r²SCAN run on barium iron oxide BaFe2O4 (space group No. 182) finished: TN = 1070 K, T_MFA = 1670 K, Curie–Weiss temperature = -1540 K, magnon band width = 192 meV, spin-wave velocity vsw (maximum) = 60 km/s [experiment: BaFe2O4 (Cmc21): Néel temperature = 900 K]